At the r2SCAN level, La3Pt3Zn (Cmcm) shows an unscreened Drude plasma frequency ħω_p of 3.04 eV, a lowest unscreened intraband plasma energy over electric-field directions of 2.40 eV, a lowest plasmon energy of 11.66 eV, a −Re(ε)/Im(ε) at a wavelength of 633 nm of 0.41, a solar absorptance of an opaque sample of 41 % and a T_vis of a 10 nm film of 34 %.
At the r2SCAN + spin-orbit coupling level, p-type transport in orthorhombic germanium difluoride (Pnma) shows a thermoelectric power (TEP) at 300 K with doping of 1e+18 per cubic centimetre of 770 μV/K, a thermoelectric power (TEP) at 300 K with doping of 1e+19 per cubic centimetre of 572 μV/K, a thermoelectric power (TEP) at 300 K with doping of 1e+20 per cubic centimetre of 375 μV/K and a thermoelectric power (TEP) at 300 K with doping of 1e+21 per cubic centimetre of 188 μV/K.
At the r2SCAN level, tetragonal Ca2RhIn8 intermetallic (P4/mmm) shows a worst-axis resistivity scaling figure of merit ρ0 × λ of 22.8 ×10⁻¹⁶ Ω m².
According to r2SCAN, Ni2CuSi4 (R-3m) has a modulus of the copper nuclear quadrupole coupling e²Qq/h of 33.4 MHz and a highest zero-field quadrupole resonance frequency of the Cu nuclei of 16.7 MHz.
According to HSE06, monoclinic Bi4P3Se (Pm) has a calculated energy band gap of 0.00 eV.
According to r2SCAN+U+rVV10 shifted to the HSE06 gap, cubic cesium hexachloromolybdate(IV) (Fm-3m) has an α_dir(589 nm) of 0.00 per μm and a η_max of an ideal 0.5 μm thick solar cell (direct transitions only) of 15.5 %.
At the PET-OMat-S (machine-learned potential) level, Al8PAs5Sb2 (R3m) shows a bulk modulus B of 63 GPa.
According to LDA, a (100) film of RhAs (about 11 Å thick, with Zr for the outermost As) has a calculated energy band gap of 0.00 eV.
At the r2SCAN level, monoclinic WGeAs (C2/m) shows a W 5d PDOS at EF (states/eV/W atom) of 0.25, a Ge 4s PDOS at EF (states/eV/Ge atom) of 0.007, a Ge 4p PDOS at EF (states/eV/Ge atom) of 0.039, an As 4s PDOS at EF (states/eV/As atom) of 0.008 and an As 4p PDOS at EF (states/eV/As atom) of 0.029.
According to r2SCAN, Heusler Ni2VAl (111) (terminated by half a layer of Al over Ni) has a surface energy γ of 2.31 J/m².
According to r2SCAN, tetragonal sodium perrhenate (I41/a) has a valence-band separation Ev1 − Ev2 of 0.00 eV.
According to r2SCAN, SrPdAl9 (P63/mmc) has a worst-axis resistivity scaling figure of merit ρ0 × λ of 23.9 ×10⁻¹⁶ Ω m².
According to r2SCAN, monoclinic potassium lithium zinc oxide KLiZnO2 (C2/m) has a calculated Eg^dir of 2.87 eV.
According to vdW-DF3-opt2, a slab cut parallel to the (010) plane of hafnium sulfide Hf2S3 (thickness of about 11 Å, with substitution of the outermost S by Se) has a calculated energy band gap of 0.00 eV.
According to r2SCAN, cubic Ca6Sn2ON (Fm-3m) has a DOS at the Fermi level of 0.47 per eV per atom.
At the PBEsol level, Co_Ir (site 1 of 2) in orthorhombic iridium silicide Ir2Si (Pnma) (site fraction 1/16) shows a substitutional energy of 0.10 eV.